According to PBEsol, tetragonal Na2HCl (P4/mmm) (remark: doubtful: the cell and its end members may not have kept one structure) has an energy of mixing from NaCl and NaH in the Fm-3m structure of 67.36 meV/atom.